Simulation summary

[r²SCAN] tetragonal Mn₂ScB₂ [I4/mmm]: interband imaginary permittivity ε″ at 3 eV = 16, interband imaginary permittivity ε″ at 5 eV = 7.5
[r2SCAN+rVV10] monoclinic C₁₈H₁₅ClO₄ [P2₁]: atomic volume = 10.2 Å³/atom
[r²SCAN] orthorhombic TaTiMg₆Li₃O₁₂ [F222]: E_f = -2.90 eV per atom
[r2SCAN+rVV10] marcasite-type NiSe2 [Pnnm]: maximum atomic magnetic moment μ_max = 1.15 Bohr magnetons, magnetisation μ_0M = 0.00 T, magnetic energy difference ΔE = E_other − E_FM (lowest-energy other order) = -140.9 meV per magnetic atom
[rev-vdW-DF2] monoclinic PtKAsS₂ [P2₁]: net magnetic moment μ = 0.00 μB/atom
[r2SCAN+rVV10] triclinic C₃₀H₁₅IN₉ [P1]: electric field gradient V_zz at I = 122 ×10²¹ V/m², quadrupole asymmetry parameter for iodine = 0.10, I quadrupolar coupling constant C_Q (absolute value) = 2024 MHz, highest ν_NQR(I) = 606 MHz
[r2SCAN+rVV10] rhombohedral SnEu₂Br₆ [R3̄m], 151Eu Mössbauer spectrum: isomer shift (IS) at the Eu site relative to EuF₃ = -13.4 mm/s, e²qQ for Eu = 5.50 mm/s, electric field gradient V_zz at Eu = 4.37 ×10²¹ V/m², quadrupole asymmetry parameter for europium = 0.00
[HSE06 + SOC] Ge/Al0.625Ga0.375P0.75Sb0.25 on Ge(110) (remark: this method failed a lab check: barrier for electrons): conduction band step from Ge to Al₀.₆₂₅Ga₀.₃₇₅P₀.₇₅Sb₀.₂₅ = 0.062 eV